CdAs2 in Aea2 / r²SCAN+rVV10 / magnetic moment per formula unit: 0.00 μB
Rh-Co-Ni compound RhCo4Ni in Cm / DFT (PBE) (remark: another spin order may be lower) / total magnetization per formula unit: 8.12 μ_B
MnTiF6 in Fm-3m / optB88-vdW (remark: other calculations of this phase find no net moment) / net magnetic moment: 5.00 μB per formula unit
BaLaPuO6 in P-31c / r2SCAN meta-GGA / net magnetic moment: 1.00 μB/formula unit